Computed values

Electrons in Hf7ZrO16 (space group P1) was studied in r²SCAN+SOC, where its Seebeck coefficient α for a doping density of 1e+18/cm³ at 600 K equals -754 uV/K, its Seebeck coefficient α for a doping density of 1e+19/cm³ at 600 K equals -556 uV/K, its Seebeck coefficient α for a doping density of 1e+20/cm³ at 600 K equals -359 uV/K and its Seebeck coefficient α for a doping density of 1e+21/cm³ at 600 K equals -169 uV/K.
Within HSE06+SOC, negative charge carriers (e⁻) in VCu3SeS3 (space group R3m, #160) is found to have a Seebeck coefficient α for a doping density of 1e+18/cm³ at 600 K of -774 uV/K, a Seebeck coefficient α for a doping density of 1e+19/cm³ at 600 K of -575 uV/K, a Seebeck coefficient α for a doping density of 1e+20/cm³ at 600 K of -378 uV/K and a Seebeck coefficient α for a doping density of 1e+21/cm³ at 600 K of -190 uV/K.
Negative charge carriers (e⁻) in Rh2Se3 (space group Pbcn, #60) was studied in r²SCAN+SOC (remark: The undoped crystal's own electrons and holes change the coefficient by 10 μV/K or more up to 10²⁰ per cm³ at 300 K, up to 10²¹ at 600 K and up to 10²¹ at 900 K, and the second set's often at heavier doping and lower temperature too. Those values hang on the overlap, and on giving electrons and holes the same relaxation time. r2SCAN can close a real gap. HSE06 gives these bands a gap of 0.20 eV), where its Seebeck coefficient α for a doping density of 1e+18/cm³ at 600 K equals -8 uV/K, its Seebeck coefficient α for a doping density of 1e+19/cm³ at 600 K equals -10 uV/K, its Seebeck coefficient α for a doping density of 1e+20/cm³ at 600 K equals -31 uV/K and its Seebeck coefficient α for a doping density of 1e+21/cm³ at 600 K equals -98 uV/K.
Within r²SCAN+SOC, negative charge carriers (e⁻) in orthorhombic ZnSiN2 is found to have a Seebeck coefficient α for a doping density of 1e+18/cm³ at 600 K of -446 uV/K, a Seebeck coefficient α for a doping density of 1e+19/cm³ at 600 K of -253 uV/K and a Seebeck coefficient α for a doping density of 1e+20/cm³ at 600 K of -94 uV/K.
Within HSE06+SOC, holes in the valence band of CdBeSi2P4 (space group I-4, #82) is found to have a Seebeck coefficient α for a doping density of 1e+18/cm³ at 600 K of 642 uV/K, a Seebeck coefficient α for a doping density of 1e+19/cm³ at 600 K of 446 uV/K, a Seebeck coefficient α for a doping density of 1e+20/cm³ at 600 K of 261 uV/K and a Seebeck coefficient α for a doping density of 1e+21/cm³ at 600 K of 127 uV/K.
Within HSE06+SOC, electrons in BaCa2S3 (space group P-3m1) is found to have a Seebeck coefficient α for a doping density of 1e+18/cm³ at 600 K of -591 uV/K, a Seebeck coefficient α for a doping density of 1e+19/cm³ at 600 K of -394 uV/K, a Seebeck coefficient α for a doping density of 1e+20/cm³ at 600 K of -204 uV/K and a Seebeck coefficient α for a doping density of 1e+21/cm³ at 600 K of -61 uV/K.
Within r²SCAN+SOC, electrons in Ag2Ga2TeS3 (space group C2) is found to have a Seebeck coefficient α for a doping density of 1e+18/cm³ at 600 K of -351 uV/K, a Seebeck coefficient α for a doping density of 1e+19/cm³ at 600 K of -168 uV/K and a Seebeck coefficient α for a doping density of 1e+20/cm³ at 600 K of -54 uV/K.
Within HSE06+SOC, negative charge carriers (e⁻) in Zn2CdTe3 (space group Cc, #9) is found to have a Seebeck coefficient α for a doping density of 1e+18/cm³ at 600 K of -306 uV/K, a Seebeck coefficient α for a doping density of 1e+19/cm³ at 600 K of -133 uV/K and a Seebeck coefficient α for a doping density of 1e+20/cm³ at 600 K of -55 uV/K.